Calculated properties

Within r2SCAN, Ti3Ru4Pt (Pmmm, orthorhombic) is found to have a density ρ of 10.67 g/cm^3, an average nearest-neighbor distance of 2.611 Å, an a of 3.166 Å, a unit cell dimension b of 4.278 Å, a c-axis length of 8.537 Å and a mean bond length between the Pt site and its 8 nearest neighbours of 2.679 Å.
NbSe2 (P63/mmc, hexagonal) was studied in r2SCAN+rVV10, where its formation energy equals -1.0 eV/atom.
SiCl2 (C2/c, monoclinic) was studied in r2SCAN+rVV10, where its formation energy equals -1.2 eV/atom.
Within r2SCAN, TiTa2Ru (I4/mmm, tetragonal) is found to have a principal EFG component Vzz at the Ti site of 0.13 ×10²¹ V/m², a Ti quadrupolar asymmetry parameter ηQ of 0.00, an absolute value of the nuclear quadrupole coupling constant of titanium of 0.781 MHz, a highest zero-field quadrupole resonance frequency of the Ti nuclei of 0.167 MHz, a principal EFG component Vzz at the Ru site of -4.43 ×10²¹ V/m² and a Ru quadrupolar asymmetry parameter ηQ of 0.00.